First-principles data

Calculations on trigonal ZnInMoF$_{6}$ [P312] with HSE06 hybrid DFT yield a sizes of the largest moments within atomic spheres (Mo) of 1.76 μB.
Calculations on monoclinic Tm$_{3}$U$_{2}$O$_{10}$ [C2/m] with HSE06 hybrid DFT (remark: 4f moments left out) yield a sizes of the largest moments within atomic spheres (U) of 0.82 μB.